crystal & space group & system & method & empty surface states below conduction bottom [eV] & tensile surface stress averaged over directions [N/m] \\
\hline
chalcopyrite CuBSe$_2$(102) & - & Se-terminated, with Cu$_2$B$_2$Se$_2$ beneath & DFT (r2SCAN) & 0.76 & 0.3 \\
LaInPO & R-3m & (01-15) surface, ending in O over In & DFT (r2SCAN) & 0.36 & 0.4 \\
MnSO3·3H2O & P21/c & (10-1) surface, ending in H (out of OH) over OH, OH, S, O (out of OH), H, O, Mn, OH2, O, O, OH2, Mn, O, H, OH, S, OH, OH, OH, OH, S, OH and H & r2SCAN+U+rVV10 & 0.72 & 0.2 \\
iridium diphosphide(100) & P2$_1$/c, monoclinic & P-terminated, with Ir beneath & DFT (r2SCAN) & 0.41 & 0.8 \\
Ba5Nb2O10 & Cmc21 & (110) surface, ending in half a plane of Ba4O2 over O & DFT (r2SCAN) & 0.33 & 0.6 \\
BaCuO2 & Cmcm & (001) surface, ending in BaCuO2 over BaCuO2, pattern: 1 of 2 that end so & DFT (r2SCAN) & 0.31 & 1.4 \\
vanadia(001) & Pnma, orthorhombic & V-terminated, with 2 O (out of VO$_2$), O, V (out of VO$_2$) and 2 O beneath & r2SCAN+rVV10 & 0.14 & -0.7 \\
Al2SbAs & I-42d & (110) surface, ending in Al over SbAs & r2SCAN+rVV10 & 0.46 & 0.6 \\
BiMnO(AsO$_4$) & P$\bar{1}$, triclinic & (001) surface plane, terminated by half a plane of O, with Mn beneath & r2SCAN+U & 0.11 & -0.5 \\
wurtzite beryllia(11$\bar{2}$0) & - & BeO-terminated, with BeO beneath & DFT (r2SCAN) & 1.73 & -0.8 \\